Simulation summary

Crystal  Space group  Functional  Average volume per atom [Å³ per atom]
rhombohedral GaSbTe₃  R3m  LDA  28.3